{"formula": "triclinic RuPdAg2F8", "sg": "P-1", "case": "ruthenium-99 Mössbauer spectra", "xc": "r2SCAN", "isomeric shift of ruthenium referred to Ru metal [mm/s]": -0.39, "eQV_zz(Ru) [mm/s]": 1.31, "principal component of the electric field gradient at the ruthenium site [×10²¹ V/m²]": 17.0, "(Vxx − Vyy)/Vzz at the Ru site": 0.69}
{"formula": "monoclinic MoLaB3", "sg": "P21/m", "xc": "r2SCAN", "volume-normalized absorption cross section of a small nanosphere in water (400–700 nm) [μm²/μm³]": 14, "volume-normalized absorption cross section of a small nanosphere in water (700–1350 nm) [μm²/μm³]": 4.9}